Calculated properties

When BiSbI<sub>2</sub> [C2/m, No. 12] is calculated with r²SCAN+rVV10, the hole mass in the heaviest direction is 0.95 mₑ, the holes' distance to the next band at their edge is 0.66 eV, the electrons' least distance to the next band, among the states near their edge is 0.23 eV and the holes' least distance to the next band, among the states near their edge is 0.53 eV. When GaOCl [Pca2<sub>1</sub>, No. 29] is calculated with r²SCAN+rVV10, the hole mass in the heaviest direction is 9.61 mₑ, the holes' distance to the next band at their edge is 0.15 eV, the electrons' least distance to the next band, among the states near their edge is 2.94 eV and the holes' least distance to the next band, among the states near their edge is 0.03 eV. We ran r²SCAN+rVV10 on BaPb<sub>2</sub>S<sub>3</sub> (barium lead sulfide) [Cmcm, No. 63] and found that its hole mass in the heaviest direction is 0.66 mₑ, its holes' distance to the next band at their edge is 0.03 eV, its electrons' least distance to the next band, among the states near their edge is 0.00 eV, its holes' least distance to the next band, among the states near their edge is 0.00 eV, its distance from the electrons' edge to the other spin's is 0.00 eV and its distance from the holes' edge to the other spin's is 0.00 eV. When PbSn<sub>3</sub>Se<sub>2</sub>S<sub>2</sub> [Pm, No. 6] is calculated with r2SCAN, the hole mass in the heaviest direction is 4.57 mₑ, the holes' distance to the next band at their edge is 0.28 eV, the electrons' least distance to the next band, among the states near their edge is 0.60 eV, the holes' least distance to the next band, among the states near their edge is 0.10 eV and the mean electron mass within the layers in r2SCAN is 0.18 mₑ. We ran r²SCAN+rVV10 on NaPbOCl [P4/nmm, No. 129] and found that its hole mass in the heaviest direction is 7.18 mₑ, its holes' distance to the next band at their edge is 1.04 eV, its electrons' least distance to the next band, among the states near their edge is 0.28 eV, its holes' least distance to the next band, among the states near their edge is 0.65 eV and its mean electron mass within the layers is 0.42 mₑ. We ran r2SCAN on Pb<sub>2</sub>YSbO<sub>6</sub> [Fm-3m, No. 225] and found that its hole mass in the heaviest direction is 1.86 mₑ, its holes' distance to the next band at their edge is 0.04 eV, its electrons' least distance to the next band, among the states near their edge is 1.76 eV and its holes' least distance to the next band, among the states near their edge is 0.00 eV. We ran r2SCAN on CaMgZnN<sub>2</sub> (calcium magnesium zinc nitride) [P3m1, No. 156] and found that its hole mass in the heaviest direction is 1.78 mₑ, its holes' distance to the next band at their edge is 0.00 eV, its least vertical distance from the electrons' band to the next, near its edge is 2.84 eV, its holes' least distance to the next band, among the states near their edge is 0.00 eV, its distance from the electrons' edge to the other spin's is 0.00 eV and its distance from the holes' edge to the other spin's is 0.00 eV. When SrCd<sub>2</sub>P<sub>2</sub> (strontium cadmium phosphide) [P-3m1, No. 164] is calculated with r2SCAN, the hole mass in the heaviest direction is 0.71 mₑ, the holes' distance to the next band at their edge is 0.00 eV, the electrons' least distance to the next band, among the states near their edge is 0.07 eV, the holes' least distance to the next band, among the states near their edge is 0.00 eV, the distance from the electrons' edge to the other spin's is 0.00 eV and the distance from the holes' edge to the other spin's is 0.00 eV.